We ran rSCAN on CsKBaMnBr₆ (P3m1, no. 156) (remark: another spin order may be lower) and found that its magnetic moment per formula unit is 5.0 μB. When LaFeO₂S (P4/mmm, no. 123) is calculated with LAK (remark: another spin order may be lower), the magnetic moment per formula unit is 4.43 μB. When Mg₂MnCuSi₂ (P4/nmm, no. 129) is calculated with r2SCAN meta-GGA, the magnetic moment per formula unit is 0.00 μB. We ran r2SCAN meta-GGA on BaPoO₃ (Imma, no. 74) and found that its magnetic moment per formula unit is 0.00 μB. When Sr2MnAlO5 (Ima2) is calculated with PBE+U (remark: other calculations of this phase find no net moment), the magnetic moment per formula unit is 4.00 μB. We ran GGA-PBEsol on Mn₆GaSn₂Si₃ (Cmmm, no. 65) (remark: another spin order may be lower) and found that its magnetic moment per formula unit is 9.13 μB. We ran r2SCAN meta-GGA on half-Heusler MnNiSb (F-43m, no. 216) and found that its magnetic moment per formula unit is 4.06 μB. We ran GGA-PBEsol on LaOsGe₃ (I4mm, no. 107) and found that its magnetic moment per formula unit is 0.00 μB. When O3-NaCrO2 (R-3m) is calculated with r2SCAN meta-GGA, the magnetic moment per formula unit is 0.00 μB. When Sc₂AsI₂ (R-3m, no. 166) is calculated with optB86b-vdW, the magnetic moment per formula unit is 0.00 μB. We ran r²SCAN+rVV10 on KSbO₃ (Pm-3m, no. 221) and found that its magnetic moment per formula unit is 0.00 μB. When CaMg₂B₃₀C₆N₂₄ (P-3, no. 147) is calculated with r2SCAN meta-GGA, the magnetic moment per formula unit is 0.00 μB. When TlV3O9 (C2/c) is calculated with r2SCAN meta-GGA, the magnetic moment per formula unit is 0.00 μB. We ran r2SCAN meta-GGA on CoCu3Pt4 (P4/mmm) (remark: another spin order may be lower) and found that its magnetic moment per formula unit is 2.80 μB.